First-principles data

At the r²SCAN level, a small hole polaron in Ga2S3 [Imm2] shows a polaron stabilization energy of 0.12 eV, a trap level above the valence band edge of 0.73 eV and a lattice distortion energy of 0.61 eV.

According to r²SCAN+rVV10, an excess electron self-trapped as a small polaron in Pd3P2S8 [P-3m1] (remark: no self-trapped carrier was found) has a polaron stabilization energy of 0.00 eV.

At the r²SCAN level, a self-trapped electron in Ta9VO25 [I-4] shows a polaron stabilization energy of 0.65 eV, a level position below the CBM of 1.58 eV, a lattice distortion energy of 0.93 eV and a barrier height for site-to-site hopping of 0.25 eV.

According to r²SCAN+rVV10, an excess electron self-trapped as a small polaron in C9H5N3 [P2_1/c] (remark: the carrier may be free) has a polaron stabilization energy of 0.09 eV, a level position below the CBM of 0.24 eV and a lattice distortion energy of 0.15 eV.